{"compound": "Ni3GaGe2", "space_group": "P6/mmm", "system": "(11-21) surface, no spin", "method": "r²SCAN", "specific surface energy [J m⁻²]": 1.52}
{"compound": "SrCu2S2", "space_group": "I4_1/amd", "system": "(001) surface", "method": "r²SCAN", "specific surface energy [J m⁻²]": 0.47}
{"compound": "Ge5Se6", "space_group": "C2/m", "system": "(131) surface, ending in Ge5Se6 over Ge5Se6", "method": "r²SCAN", "specific surface energy [J m⁻²]": 0.20}
{"compound": "AlB2-type magnesium diboride", "space_group": "P6/mmm", "system": "(10-13) surface", "method": "r²SCAN", "specific surface energy [J m⁻²]": 2.00}